{"formula": "ordered ZnS0.25Se0.25Te0.5", "sg": "I-42m, no. 121", "xc": "GGA-PBEsol", "mass density [g/cm3]": 5.401, "mean nearest-neighbour (NN) spacing [angstrom]": 2.434, "unit-cell edge length a [angstrom]": 5.790, "c-axis lattice parameter [angstrom]": 11.51, "⟨d⟩ from the Zn site to its 4 NNs [angstrom]": 2.506}